Simulation summary

Calculations on tetragonal ZnAuMg2 (space group P4/mmm) with DFT-r2SCAN yield an absorption of a small sphere in water (400 to 700 nm) of 6.9 μm²/μm³ and an absorption of a small sphere in water (700 to 1350 nm) of 1.3 μm²/μm³.
Calculations on trigonal Zn2Pd3Hf (space group P-3m1) with DFT-r2SCAN yield an absorption of a small sphere in water (400 to 700 nm) of 23 μm²/μm³ and an absorption of a small sphere in water (700 to 1350 nm) of 5.2 μm²/μm³.
Calculations on AgSbTe (space group C2/m) with r²SCAN+rVV10 yield an absorption of a small sphere in water (400 to 700 nm) of 9.1 μm²/μm³ and an absorption of a small sphere in water (700 to 1350 nm) of 3.5 μm²/μm³.
Calculations on orthorhombic ordered LaIn0.5Al0.5 (space group Imm2) with DFT-r2SCAN yield an absorption of a small sphere in water (400 to 700 nm) of 16 μm²/μm³ and an absorption of a small sphere in water (700 to 1350 nm) of 4.2 μm²/μm³.